Computed values

With r2SCAN+rVV10, we obtain for Na2AuBi (Cmcm) a total magnetic moment per formula unit of 0.00 μB.

Calculations on SiH (P3̄m1) with HSE06+D3 yield a total magnetic moment per formula unit of 0.00 μB.

Calculations on CeRhIn₅ (P4/mmm) with r2SCAN+D4 (remark: in its own antiferromagnetic order) yield a total magnetic moment per formula unit of 0.00 μB.

Calculations on CePtIn₄ (Cmcm) with r2SCAN yield a total magnetic moment per formula unit of 0.00 μB.

With HSE06, we obtain for MgS₂O₇ (P1̄) a total magnetic moment per formula unit of 0.00 μB.

Calculations on Zr₈O₂N₃ (C2/m) with r2SCAN yield a total magnetic moment per formula unit of 0.00 μB.

Calculations on Mn₃SbTe₂ (Cmcm) with r2SCAN yield a total magnetic moment per formula unit of 0.00 μB.

With PBE+U, we obtain for SrFe₂As₂O₈ (R3̄) (remark: another spin order may be lower) a total magnetic moment per formula unit of 8.00 μB.